First-principles data

At the PET-OMAD-S (machine-learned potential) level, SrAs2Se4 (space group P1) shows a cell volume of 196.6 Å³ and a number of atoms in the cell of 7.
According to PET-OMAD-S (machine-learned potential), AlBN2 (space group P3m1) has a volume of the conventional unit cell (Z = 1) of 32.88 Å³.
At the DFT-PBEsol level, the Ni-Rh-Al compound NiRh3Al8 (space group Pm-3m) shows a unit-cell volume (12 atoms) of 192.5 Å³ and a volume per atom of 16.05 Å³.
At the HSEsol level, Al2Se3 (space group Pna21) shows a unit cell volume of 490.2 Å³, a number of formula units Z of 4 and a volume per atom of 24.51 Å³.
At the BKS (force field) level, cristobalite silicon dioxide (space group P4_12_12) shows a unit-cell volume (Z = 4) of 158.2 Å³ and a volume per atom of 13.18 Å³.
At the PET-OMAD-S (machine-learned potential) level, Si2Ge3C (space group Cm) shows a volume of the unit cell (Z = 2) of 207.1 Å³ and a volume per atom of 17.26 Å³.
At the DFT-PBEsol level, the Au-Ag-Sn compound AuAgSn4 (space group P2/m) shows a volume of the unit cell of 148.9 Å³ and a number of formula units Z of 1.
According to r²SCAN+rVV10, germanium dibromide (space group P2_1/c) has a unit cell volume (24 atoms) of 714.7 Å³.
At the r²SCAN+rVV10 level, La4Sb3Te (space group I4/mmm) shows a unit cell volume (Z = 2) of 552.0 Å³.
At the DFT-r2SCAN level, rhombohedral bismuth shows a cell volume V (hexagonal axes, 6 atoms) of 220.1 Å³.
According to r²SCAN+rVV10, Sr3Rh2Sb2 (space group Pbcm) has a unit cell volume of 735.0 Å³ and a number of formula units Z of 4.
At the Stillinger-Weber (force field) level, 8H-zinc sulphide (space group P6_3mc) shows a unit cell volume (Z = 8) of 315.9 Å³.